DFT results

Li2CeBeO4 (space group I-42m) by DFT-r2SCAN => unit cell volume (Z = 2) 152.3 Å³
InAl3P3As (space group P3m1, #156) by MACE-MPA-0 (machine-learned potential) => unit cell volume 182.2 Å³, number of atoms in the cell 8
Cu2SnS3 (space group Cc) by DFT-PBEsol => unit cell volume (Z = 4) 469.0 Å³, volume per atom 19.54 Å³
Si (space group Cmcm) by DFT-PBEsol => unit cell volume 59.28 Å³, number of atoms in the cell 4